At the HSE level, a Cu monovacancy (VCu) in BeCu2SiTe4 (space group I-42m, #121) shows a charge-state transition level (0/−) referenced to the VBM of 0.04 eV and a charge-state transition level (0/−) under the CBM of 0.78 eV.

According to r2SCAN with HSE06 band edges, a F monovacancy (VF) in TaSrF7 (space group P21/m, #11) (Wyckoff 2e, x = 0.65, y = 0.25, z = 0.05) (remark: further charges may be stable) has a charge-state transition level (+/0) referenced to the VBM of 6.43 eV and a charge-state transition level (+/0) under the CBM of 1.42 eV.